Calculated properties

* tetragonal KZn4Sb3 in P4/mmm: DFT-PBEsol unit cell volume (8 atoms) 204.3 Å³
* triclinic Pd<sub>2</sub>CuZn<sub>8</sub> in P-1: DFT-r2SCAN unit cell volume 150.3 Å³, number of formula units Z 1, volume per atom 13.66 Å³